First-principles data

Ca$_{3}$AlSb$_{3}$ (No. 64); r2SCAN+rVV10; energy above hull 26 meV/atom; cohesive energy 3.68 eV/atom; density 4.03 g/cm³; formation energy with spin-orbit coupling -0.993 eV/atom; vs measured: Ca3AlSb3 (orthorhombic, Pnma): density 4.14 g/cm³ (calculated from X-ray cell)
Pm-3m LaPd3(100) on Cmmm Nb5B6(010); r2SCAN+rVV10; work of separation 4.43 J/m²; shortest distance across 2.47 Å; contact potential 0.764 eV